wolframite-type NiMoO4, Ni 2p core electrons, reference: NiAl, in space group 221; r²SCAN; binding energy with respect to the top of the valence band 853.27 eV; core-level binding energy shift 0.47 eV; initial-state BE shift -0.66 eV; final-state relaxation component of ΔBE 1.13 eV
chalcopyrite Ga2AsP, Ga 2p core electrons, reference: gallium, in space group 64; r²SCAN; binding energy with respect to the top of the valence band 1116.58 eV; core-level binding energy shift 0.18 eV; initial-state BE shift -0.44 eV; final-state relaxation component of ΔBE 0.62 eV